Computed values

Calculations on an eta-carbide-type Zr3Zn3O(311) slab with DFT (PBEsol) yield a surface energy per unit area of 1.78 J m-2.
With r2SCAN+rVV10, we obtain for a WMoTe2S2(014) slab (Pmn21) a surface energy per unit area of 0.55 J m-2.